DFT results

crystal & space group & theory & volume-specific absorption cross-section σ$_{abs}$/V of a small sphere in H₂O (400–700 nm) [μm²/μm³] & volume-specific absorption cross-section σ$_{abs}$/V of a small sphere in H₂O (700–1350 nm) [μm²/μm³] \\
\hline
triclinic Ti$_4$Nb$_2$Mo intermetallic & P$\bar{1}$ & DFT-r2SCAN & 13 & 3.8 \\
Mg2ZrZn & Pmmm & DFT-r2SCAN & 19 & 5.9 \\